With r2SCAN+rVV10, we obtain for tin telluride (SnTe$_5$) in P2/m, #10 a resistivity times mean free path along worst axis of 27.4 ×10⁻¹⁶ Ω m².
With DFT-r2SCAN, we obtain for strontium rhodium tin arsenide (Sr$_2$Rh$_4$Sn$_3$As) in P-4m2, #115 a resistivity times mean free path along worst axis of 54.3 ×10⁻¹⁶ Ω m².
With DFT-r2SCAN, we obtain for YIr3P in I4mm a resistivity times mean free path along worst axis of 25.8 ×10⁻¹⁶ Ω m².
Calculations on indium tin antimonide (In$_{12}$Sn$_3$Sb) in P4/mmm, #123 with DFT-r2SCAN yield a resistivity times mean free path along worst axis of 14.6 ×10⁻¹⁶ Ω m².
With r2SCAN+rVV10, we obtain for AgSnGeTe$_3$ in P2$_1$/m, #11 a resistivity times mean free path along worst axis of 220 ×10⁻¹⁶ Ω m².
With DFT-r2SCAN, we obtain for dysprosium nickel carbide (Dy$_4$Ni$_{13}$C$_4$) in Cmmm, #65 a resistivity times mean free path along worst axis of 29.8 ×10⁻¹⁶ Ω m².
With DFT-r2SCAN, we obtain for yttrium zirconium sulfide (YZr$_4$S$_8$) in R-3m, #166 a resistivity times mean free path along worst axis of 81.5 ×10⁻¹⁶ Ω m².
Calculations on the Ti-Nb-Cu compound Ti$_2$NbCu in P4/mmm, #123 with DFT-r2SCAN yield a resistivity times mean free path along worst axis of 13.2 ×10⁻¹⁶ Ω m².
Calculations on the Y-Mg-Pd-Al compound Y$_2$MgPd$_3$Al$_4$ in P-4m2, #115 with DFT-r2SCAN yield a resistivity times mean free path along worst axis of 33.0 ×10⁻¹⁶ Ω m².
Calculations on the Dy-Al compound DyAl$_3$ in R-3m, #166 with DFT-r2SCAN yield a resistivity times mean free path along worst axis of 19.4 ×10⁻¹⁶ Ω m².
Calculations on AgAl2 in P4/nmm with DFT-r2SCAN yield a resistivity times mean free path along worst axis of 17.0 ×10⁻¹⁶ Ω m².
Calculations on the Y-Co compound Y$_3$Co$_4$ in Immm, #71 with DFT-r2SCAN yield a resistivity times mean free path along worst axis of 208 ×10⁻¹⁶ Ω m².
Calculations on VFe2Pt6 in Fmmm with DFT-r2SCAN yield a resistivity times mean free path along worst axis of 21.5 ×10⁻¹⁶ Ω m² and a spin polarisation of current of 28 %.
Calculations on the Mg-Pd-Cu-In compound Mg$_3$Pd$_2$CuIn$_3$ in P-62m, #189 with DFT-r2SCAN yield a resistivity times mean free path along worst axis of 15.2 ×10⁻¹⁶ Ω m².
With DFT-r2SCAN, we obtain for ZrTaCr in Imma a resistivity times mean free path along worst axis of 13.7 ×10⁻¹⁶ Ω m².
With DFT-r2SCAN, we obtain for TiNb4Ir5 in P4/mmm a resistivity times mean free path along worst axis of 11.2 ×10⁻¹⁶ Ω m².
With DFT-r2SCAN, we obtain for o-MoRuP a resistivity times mean free path along worst axis of 42.7 ×10⁻¹⁶ Ω m².
Calculations on barium iron ruthenium oxide (Ba$_3$Fe$_2$RuO$_9$) in P-3m1, #164 with r2SCAN+U yield a resistivity times mean free path along worst axis of 68.5 ×10⁻¹⁶ Ω m² and a spin polarisation of current of 100 %.
With DFT-r2SCAN, we obtain for MoIr2 in Pnma a resistivity times mean free path along worst axis of 23.2 ×10⁻¹⁶ Ω m².
With DFT-r2SCAN, we obtain for the Cu-Au-Ga compound Cu$_{12}$AuGa$_3$ in P4/mmm, #123 a resistivity times mean free path along worst axis of 10.4 ×10⁻¹⁶ Ω m².
With DFT-r2SCAN, we obtain for the Ir-Zn compound IrZn$_6$ in Cmmm, #65 a resistivity times mean free path along worst axis of 17.7 ×10⁻¹⁶ Ω m².
With DFT-r2SCAN, we obtain for the Y-Ni-Zn compound Y$_3$NiZn in Fmmm, #69 a resistivity times mean free path along worst axis of 32.2 ×10⁻¹⁶ Ω m².
With DFT-r2SCAN, we obtain for the La-Au-Zn compound La$_3$Au$_2$Zn$_3$ in Cmcm, #63 a resistivity times mean free path along worst axis of 26.9 ×10⁻¹⁶ Ω m².
Calculations on Sc2InAl in I4/mmm with DFT-r2SCAN yield a resistivity times mean free path along worst axis of 18.3 ×10⁻¹⁶ Ω m².
With DFT-r2SCAN, we obtain for lanthanum ruthenium aluminum boride (LaRu$_2$Al$_2$B) in P4/mmm, #123 a resistivity times mean free path along worst axis of 27.5 ×10⁻¹⁶ Ω m².
With DFT-r2SCAN, we obtain for La2HfCo in Pnma a resistivity times mean free path along worst axis of 31.1 ×10⁻¹⁶ Ω m².
Calculations on the Sr-Ca-Ag-Zn compound SrCaAg$_2$Zn$_2$ in P-3m1, #164 with DFT-r2SCAN yield a resistivity times mean free path along worst axis of 31.4 ×10⁻¹⁶ Ω m².
With DFT-r2SCAN, we obtain for the Mn-Co-Ru compound Mn$_4$CoRu in Cmmm, #65 a resistivity times mean free path along worst axis of 22.7 ×10⁻¹⁶ Ω m² and a spin polarisation of current of -8 %.
Calculations on Ba6Sr5Mg in Immm with DFT-r2SCAN yield a resistivity times mean free path along worst axis of 117 ×10⁻¹⁶ Ω m² and a spin polarisation of current of -10 %.
Calculations on the Pt-Cu-Au compound PtCu$_2$Au$_5$ in Pbam, #55 with DFT-r2SCAN yield a resistivity times mean free path along worst axis of 13.4 ×10⁻¹⁶ Ω m².
With DFT-r2SCAN, we obtain for YRuGeSi in P21/m a resistivity times mean free path along worst axis of 32.1 ×10⁻¹⁶ Ω m².
With DFT-r2SCAN, we obtain for cobalt palladium selenide (CoPdSe$_4$) in P2$_1$/c, #14 a resistivity times mean free path along worst axis of 29.2 ×10⁻¹⁶ Ω m² and a spin polarisation of current of 47 %.